DFT results

DFT (r2SCAN) predicts that the (10-13) surface plane of AlAcCa (space group P6_3/mmc) (remark: perhaps lowered by a distortion) has a surface energy γ of 0.9 J/m^2.
DFT (r2SCAN) gives the (001) surface plane of Al5Si18C20PN4 (space group Pm) (remark: may be polar) a surface energy γ of 3.4 J/m^2.
DFT (r2SCAN) gives the (101) surface plane of ZnCdGe2As4 (space group I-4) a surface energy γ of 0.6 J/m^2.
DFT (r2SCAN) predicts that the (110) surface plane of CdPdSb (space group F-43m) has a surface energy γ of 0.8 J/m^2.
DFT (r2SCAN) gives the (20-25) surface of Mn6Fe7 (space group R-3m) a surface energy γ of 2.2 J/m^2.
DFT (r2SCAN) predicts that the (001) surface of Bi2O2S (space group I4/mmm) has a surface energy γ of 0.4 J/m^2.
DFT (r2SCAN) gives the (100) surface plane of Hf3ScO (space group Pm-3m) a surface energy γ of 1.6 J/m^2.
DFT (r2SCAN) gives the (0001) surface plane of In5Lu5Te8Se2 (space group R-3m) a surface energy γ of 0.1 J/m^2.
DFT (r2SCAN) predicts that the (10-12) surface plane of Mg2CaP2 (space group P-3m1) has a surface energy γ of 0.9 J/m^2.
r²SCAN+SOC gives the (101) surface plane of AlZr4As (space group P4/mcc) (4.2 Å slab) (remark: doubtful: it includes the strain energy of another functional's geometry) a surface energy γ of 1.7 J/m^2.
DFT (PBEsol) predicts that the (0001) surface plane of Hf8AuC4SeBr7 (space group P3m1) has a surface energy γ of 0.1 J/m^2.
DFT (r2SCAN) predicts that the (011) surface plane of AgPt2Ca2 (space group Immm) has a surface energy γ of 1.1 J/m^2.
DFT (r2SCAN) gives the (110) surface plane of NiNdGe2 (space group Cmcm) (without spin polarization) a surface energy γ of 1.2 J/m^2.
HISS gives the (11-20) surface plane of BiAlS2 (space group R-3m) (10.5 Å slab) (remark: doubtful: it includes the strain energy of another functional's geometry) a surface energy γ of 0.4 J/m^2.
r²SCAN+rVV10 gives the (10-11) surface plane of PdXe35 (space group P-6m2) (remark: perhaps lowered by a distortion) a surface energy γ of 0.0 J/m^2.
r²SCAN+D4 gives the (011) surface of GeTe (space group Pnma) a surface energy γ of 0.3 J/m^2.